Computed values

Calculations on Hf4PdC2 (Cmcm, #63) with r2SCAN yield an occupation n_5d per Hf atom of 2.9, an occupied Hf 5d band centre relative to E_F of -2.62 eV, an occupation n_4d per Pd atom of 9.1, an occupied Pd 4d band centre relative to E_F of -4.11 eV, an occupation n_2p per C atom of 3.4 and an occupied C 2p band centre relative to E_F of -3.19 eV.

Calculations on spinel MgGa2O4 with r2SCAN yield an occupation n_4s per Ga atom of 0.5, a Ga 4s-band center vs. VBM (occupied states) of -5.05 eV, an occupation n_4p per Ga atom of 0.7, a Ga 4p-band center vs. VBM (occupied states) of -3.03 eV, an occupation n_2p per O atom of 5.1 and an O 2p-band center vs. VBM (occupied states) of -1.98 eV.